Calculated properties

Calculations on Ba$_{2}$Pt$_{6}$GaSi [R-3m] with r²SCAN yield a compression modulus of 117 GPa.

With r²SCAN+rVV10 shifted to the HSE06 gap, we obtain for Ra$_{3}$PoSe$_{2}$ [P-3m1] a calculated energy difference ΔE (absorption onset minus band gap) of 0.15 eV, a lowest photon energy with direct absorption coefficient α$_{dir}$ ≥ 10 μm⁻¹ of 2.94 eV, a direct-transition absorption coefficient α(589 nm) of 0.00 per μm and an ideal PCE at 0.5 μm absorber thickness (direct transitions only) of 11.7 %.

Calculations on the interface of In$_{0.5}$Ga$_{0.5}$As$_{0.75}$P$_{0.25}$ with InAs$_{0.0625}$P$_{0.9375}$, (110) orientation, at the in-plane lattice constant of InP with HSE06 + SOC yield a conduction band lineup (InAs$_{0.0625}$P$_{0.9375}$ measured from In$_{0.5}$Ga$_{0.5}$As$_{0.75}$P$_{0.25}$) of 0.196 eV, a valence band lineup (In$_{0.5}$Ga$_{0.5}$As$_{0.75}$P$_{0.25}$ measured from InAs$_{0.0625}$P$_{0.9375}$) of 0.338 eV, a calculated energy gap of In$_{0.5}$Ga$_{0.5}$As$_{0.75}$P$_{0.25}$ of 0.780 eV and a calculated energy gap of InAs$_{0.0625}$P$_{0.9375}$ of 1.313 eV.

Calculations on YSn [Cmcm] with r²SCAN yield a total magnetic moment per atom of 0.04 μ_B/atom.

Calculations on Rb$_{5}$SbO$_{5}$ [C2/c] with r²SCAN yield a hull distance of 0.0 meV/atom, a cohesive energy of 3.42 eV/atom, a density ρ of 4.49 g/cm^3 and a SOC-corrected formation energy of -1.553 eV/atom.

Calculations on Pb$_{2}$AuI$_{7}$ [P-1] with SG4 yield an average volume per atom of 38.2 Å³ per atom.

With r²SCAN+rVV10 with HSE06 band edges, we obtain for tetragonal BaTiO$_{3}$ (100)/cubic IrP$_{3}$ (100) a valence band lineup (BaTiO$_{3}$ measured from IrP$_{3}$) of -2.51 eV and a conduction band lineup (BaTiO$_{3}$ measured from IrP$_{3}$) of 0.08 eV.

Calculations on Hf$_{3}$Pt$_{12}$Al [P4/mmm] with r²SCAN yield a position of the reflectivity dip of 510 nm and a dip reflectance of 54 %.

Calculations on ScMgRh$_{2}$ [P4/mmm] with r²SCAN yield a Rh-site field-gradient asymmetry parameter of 0.00.

Calculations on CsCdPuTe$_{3}$ [Cmcm] with r²SCAN+rVV10 yield a calculated E$_{g}$^dir of 0.76 eV and a calculated E$_{g}$^SOC of 0.44 eV.

With r²SCAN + SOC, we obtain for p-type conduction in Mg$_{2}$CdO$_{3}$ [Cc] a thermopower at 900 K for a doping level of 1e+18 cm⁻³ of 856 μV/K, a thermopower at 900 K for a doping level of 1e+19 cm⁻³ of 657 μV/K, a thermopower at 900 K for a doping level of 1e+20 cm⁻³ of 459 μV/K and a thermopower at 900 K for a doping level of 1e+21 cm⁻³ of 263 μV/K.

Calculations on ZnInGaTeS$_{3}$ [P1] with r²SCAN+rVV10 yield a centre of gravity of the occupied Ga 4s states with respect to the top of the valence band of -7.49 eV, a gallium 4p occupation number per atom of 1.8, a tellurium 5s occupation number per atom of 1.7, a centre of gravity of the occupied Te 5s states with respect to the top of the valence band of -10.35 eV, a tellurium 5p occupation number per atom of 4.4 and a centre of gravity of the occupied Te 5p states with respect to the top of the valence band of -1.81 eV.

Calculations on electron transport in Ba$_{4}$Nb$_{2}$WO$_{12}$ [R3m] with r²SCAN + SOC yield a thermopower at 600 K for a doping level of 1e+18 cm⁻³ of -669 μV/K, a thermopower at 600 K for a doping level of 1e+19 cm⁻³ of -472 μV/K, a thermopower at 600 K for a doping level of 1e+20 cm⁻³ of -282 μV/K and a thermopower at 600 K for a doping level of 1e+21 cm⁻³ of -148 μV/K.

Calculations on ZnScInS$_{3}$ [Cmcm] with r²SCAN yield a shear modulus G of 15.5 GPa, a tensile modulus of 40.7 GPa, a Poisson's ratio of 0.31, a density ρ of 3.99 g/cm^3, a bulk modulus (K) of 33.8 GPa and an elastic anisotropy index Aᵁ of 8.9.

Calculations on BaThBr$_{6}$ [Pmma] with r²SCAN+rVV10 yield a Pugh's ratio B/G of 2.57, a longitudinal speed of sound of 2.83 km s⁻¹, a S-wave velocity V$_{S}$ of 1.43 km s⁻¹, an average sound speed v$_{avg}$ of 1.61 km s⁻¹, a θ$_{D}$ of 152 K and a minimum lattice thermal conductivity κ$_{min}$ of 0.32 W m⁻¹ K⁻¹.

With PBEsol, we obtain for Ni2NbGe2 [I4/mmm] a DOS within ~0.2 eV of E$_{F}$ of 0.646 states/eV per atom, a shear modulus (VRH average) of 56.10 GPa, an aggregate Young's modulus Y (VRH) of 152.8 GPa, a C$_{11}$ of 223.3 GPa, a C$_{12}$ of 165.5 GPa and a C$_{13}$ of 152.9 GPa.

Calculations on Nb$_{9}$MoO$_{25}$ [C2] with r²SCAN+U yield a minimum molybdenum–oxygen bond distance d$_{min}$ of 1.77 Å and a minimum niobium–oxygen bond distance d$_{min}$ of 1.81 Å.

Calculations on the (100) face of Co$_{6}$InGe [P4/mmm] with r²SCAN yield a surface energy per unit area of 1.57 J m-2.

With r²SCAN shifted to the HSE06 gap, we obtain for CaPdF$_{6}$ [P-31c] a lowest photon energy with direct absorption coefficient α$_{dir}$ ≥ 1 μm⁻¹ of 4.64 eV, a calculated energy difference ΔE (absorption onset minus band gap) of 0.24 eV, a lowest photon energy with direct absorption coefficient α$_{dir}$ ≥ 10 μm⁻¹ of 6.04 eV, a direct-transition absorption coefficient α(589 nm) of 0.00 per μm and an ideal PCE at 0.5 μm absorber thickness (direct transitions only) of 0.0 %.

With r²SCAN, we obtain for the (110) face of CdZnGe$_{2}$As$_{4}$ [I-4] a surface energy per unit area of 0.63 J m-2.

With vdW-DF-cx, we obtain for hexagonal Sb$_{2}$Te [P-3m1] (shear strain of +4.5% between the [11-20] and [1-100] directions) a DOS within ~0.2 eV of E$_{F}$ of 0.088 states/eV per atom.

Calculations on RbCdPuBr$_{6}$ [P-31c] with r²SCAN+rVV10 yield a minimum cadmium–bromine bond distance d$_{min}$ of 2.78 Å, a minimum plutonium–bromine bond distance d$_{min}$ of 2.88 Å and a minimum rubidium–bromine bond distance d$_{min}$ of 3.36 Å.

With r²SCAN, we obtain for rhombohedral neodymium oxyfluoride [R-3m] (at a temperature of 300 K) a phonon thermal conductivity in the a direction inside one 100 nm grain of 6.0 W m⁻¹ K⁻¹, a single-grain lattice thermal conductivity κ$_{l}$ (b axis, 100 nm grain) of 6.0 W m⁻¹ K⁻¹ and a lattice thermal conductivity along the c axis within a single 100 nm grain of 3.7 W m⁻¹ K⁻¹.

With r²SCAN, we obtain for LaRhIn2 [Cmcm] a C11 of 123 GPa, a C12 of 50.4 GPa, a C13 of 81.4 GPa, a C22 of 126 GPa, a C23 of 61.9 GPa and a C33 of 95.3 GPa.

With HSE06, we obtain for Gd$_{4}$UN$_{5}$ [I4/m] a calculated energy gap of 0.00 eV.

With r²SCAN, we obtain for HfNi$_{2}$As [P6$_{3}$/mmc] a shear modulus G of 72.7 GPa, a tensile modulus of 192 GPa, a Poisson's ratio of 0.32, a density ρ of 11 g/cm^3, a bulk modulus (K) of 180 GPa and an elastic anisotropy index Aᵁ of 0.22.

With r²SCAN, we obtain for Mg$_{4}$In$_{5}$Al [P4/m] an optical dielectric constant (real part, 633 nm) of -38 and an absorptive part ε$_{2}$ of the complex permittivity for 633 nm light of 23.

Calculations on Sr$_{3}$Rh$_{2}$Sb$_{3}$ [Cmcm] with r²SCAN+rVV10 yield an EFG tensor eigenvalue V$_{zz}$ for Rh of 4.80 ×10²¹ V/m² and a Rh-site field-gradient asymmetry parameter of 0.07.

Calculations on Ba$_{4}$RhAg [C2/c] with r²SCAN yield an average volume per atom of 41.4 Å³ per atom.

With r²SCAN, we obtain for K2CaCdSb2 [P-4m2] an electronic band gap at the r2SCAN level without SOC of 1.17 eV.

With r²SCAN, we obtain for Zr$_{3}$Co$_{8}$Al [R3m] an EFG tensor eigenvalue V$_{zz}$ for Al of -0.19 ×10²¹ V/m², an Al-site field-gradient asymmetry parameter of 0.00, an absolute value of the nuclear quadrupole coupling constant of aluminum of 0.680 MHz and a position of the highest-frequency peak in the aluminum NQR spectrum of 0.204 MHz.

Calculations on the (110) face of Ta$_{6}$Ru$_{5}$Rh [C2/m] (slab thickness = 8.1 Å) with r²SCAN yield a DOS within ~0.2 eV of E$_{F}$ of 0.788 states/eV per atom.